hybrid DFT (HSE06) predicts that the (10-10) surface plane of 6H-Ba<sub>3</sub>YRu<sub>2</sub>O<sub>9</sub> (outermost layer a half-occupied layer of Ba<sub>2</sub>Y<sub>2</sub>, subsurface O, from the bulk band edges) has a surface IP of 2.76 eV.
DFT (r2SCAN) gives anti-ReO3-type sodium nitride a heat of formation of 0.20 eV per atom.
RPA+ on HSE06's orbitals gives a Schottky pair in LiI (rock-salt) a formation energy E<sub>f</sub> with isolated, fully charged constituents of 1.10 eV.
DFT (r2SCAN) predicts that Mg3Ga4 in Immm has an absorption cross section per particle volume (C<sub>abs</sub>/V) for a small sphere immersed in water, 400 to 700 nm of 5.1 μm²/μm³ and an absorption cross section per particle volume (C<sub>abs</sub>/V) for a small sphere immersed in water, 700 to 1350 nm of 1.7 μm²/μm³.
r²SCAN+rVV10 gives Ta<sub>2</sub>MoSe<sub>4</sub>Te<sub>2</sub> in P3m1, trigonal (+4.5% equibiaxial strain in (0001), other strain components zero) a computed E<sub>gap</sub> of 0.00 eV.
CHGNet 0.3.0 (machine-learned potential) gives lead metavanadate in P-31m, trigonal an elastic constant C<sub>44</sub> of 15.79 GPa, a Hill-averaged Poisson ratio of 0.418, a v<sub>L</sub> (polycrystal) of 4.889 km/s, a S-wave velocity of the polycrystalline material of 1.837 km/s and a θ<sub>D</sub> from elastic constants of 261.3 K.
DFT (r2SCAN) gives Ba<sub>2</sub>Zn<sub>2</sub>Si<sub>3</sub> in Cmcm, orthorhombic a worst-axis resistivity scaling figure of merit ρ<sub>0</sub> × λ of 92.3 ×10⁻¹⁶ Ω m².
MACE-MPA-0 (machine-learned potential) gives BaSi2 in P6/mmm (+0.5% uniaxial strain along [11-20]) a lowest q = 0 optical phonon frequency ν<sub>opt</sub> (minus sign if imaginary) of -95.48 cm^-1.
B3PW91 predicts that TiPtS<sub>2</sub>Se<sub>2</sub> in P-3m1, trigonal has a computed direct gap E<sub>g</sub>,dir of 0.854 eV.
DFT (r2SCAN) gives La2Pt4Zn3Al in P-4m2 an electric field gradient V<sub>zz</sub> at La of -2.12 ×10²¹ V/m², an EFG asymmetry parameter η at the La site of 0.77, a magnitude of the La quadrupole coupling constant of 10.5 MHz, a La NQR frequency ν<sub>NQR</sub> (highest line) of 2.12 MHz, an electric field gradient V<sub>zz</sub> at Al of -0.82 ×10²¹ V/m² and an EFG asymmetry parameter η at the Al site of 0.00.
r²SCAN+rVV10 with HSE06 band edges predicts that the SnS (100) [Pnma]/As<sub>2</sub>Te<sub>3</sub> (001) [C2/m] interface has a conduction band offset ΔE<sub>c</sub> (positive if lower in As<sub>2</sub>Te<sub>3</sub>) of 0.56 eV.
DFT (r2SCAN) predicts that double perovskite La<sub>2</sub>MgZrO<sub>6</sub> has an elastic stiffness constant C<sub>46</sub> of 5.6 GPa.
DFT (r2SCAN) gives BaSrSiO<sub>4</sub> in P2<sub>1</sub>2<sub>1</sub>2<sub>1</sub>, orthorhombic an average on-site harmonic force constant for barium of 108 N/m, an average on-site harmonic force constant for strontium of 114 N/m, an average on-site harmonic force constant for silicon of 739 N/m and an average on-site harmonic force constant for oxygen of 242 N/m.
DFT (r2SCAN) gives ScCu<sub>9</sub>Sn<sub>2</sub> in R-3m, rhombohedral an imaginary part of the interband dielectric function at 3 eV of 11 and an imaginary part of the interband dielectric function at 5 eV of 7.2.
DFT (r2SCAN) gives LaRuSn2 in Cmcm a worst-axis resistivity scaling figure of merit ρ<sub>0</sub> × λ of 31.2 ×10⁻¹⁶ Ω m².
rev-vdW-DF2 predicts that C<sub>10</sub>H<sub>8</sub>Br<sub>2</sub>F<sub>2</sub>N<sub>2</sub>Pd in P-1, triclinic (under an applied pressure of 1 GPa) (remark: doubtful) has a directional harmonic mean hole mass ⟨1/m<sub>h</sub>*⟩⁻¹ of 2.571 m_e.
DFT (r2SCAN) gives rubidium hydrogen sulfate in P2<sub>1</sub>/c, monoclinic a conduction-band Fröhlich electron–phonon coupling constant of 4.32, an e⁻ polaron binding energy of 163 meV, a polaron-renormalized electron effective mass of 1.5 m_e and an average energy of the polar longitudinal-optic modes of 36 meV.
hybrid DFT (HSE06) predicts that Sr3Ga in P4/mmm has a density of electronic states g(E) within roughly 0.2 eV on either side of the Fermi level of 0.604 states/eV per atom and a mean carrier speed at the Fermi energy of 4.130 10⁵ m/s.
r²SCAN+rVV10 gives La5AsS5 in C2/m a plasma frequency of 3.25 eV, a root-mean-square Fermi velocity of 5.94 ×10⁵ m/s, a product of resistivity and mean free path of 28.5 ×10⁻¹⁶ Ω m², a ħω_p,min of 2.68 eV, a highest plasma frequency ω<sub>p</sub> in any direction of 3.67 eV and a ρ<sub>0λ</sub> along the best axis of 23.1 ×10⁻¹⁶ Ω m².
BEEF-vdW predicts that Ti<sub>3</sub>In in Cmcm, orthorhombic (remark: doubtful: it includes the strain energy of another functional's geometry) has a heat of formation of -0.10 eV per atom.
hybrid DFT (HSE06) predicts that NaBaLaCl<sub>6</sub> in P3, trigonal (at the lattice parameters of NaBaLaBr<sub>6</sub>) has a lowest q = 0 optical phonon frequency ν<sub>opt</sub> (minus sign if imaginary) of -40.75 cm^-1.
r²SCAN+U predicts that PtCr<sub>2</sub>O<sub>6</sub> in Pnnm, orthorhombic has a shortest Cr–O bond length of 1.88 Å and a shortest Pt–O bond length of 1.98 Å.
r²SCAN+U predicts that tavorite LiFe(SO4)F in P-1 has a lithium phonon band centre of 356 cm^-1, an iron phonon band centre of 202 cm^-1, a sulfur phonon band centre of 685 cm^-1, an oxygen phonon band centre of 509 cm^-1 and a fluorine phonon band centre of 284 cm^-1.
rMS-RPBEl gives MnRuRhGe in F-43m, cubic (biaxially strained by -3% in the (001) plane) a computed E<sub>gap</sub> of 0.00 eV.